First-principles data

Bi₂SnMg₄Ca in R-3m, #166, temperature: 300 by Boltzmann equation in r²SCAN → κ_l,avg (300 K, phonon BTE, r2SCAN) 4.59 W/mK, κ_lat along the lowest-conductivity axis (T = 300 K, BTE, r²SCAN) 4.04 W/mK, highest-to-lowest directional ratio of lattice thermal conductivity κ_l at 300 K obtained by solving the BTE with r2SCAN force constants 1.20, average frequency-normalised phonon linewidth at 300 K (Boltzmann transport, r2SCAN) 1.49 %, proportion of κ_L due to wave-like phonon tunnelling at 300 K (Boltzmann equation, r2SCAN) 2.40 %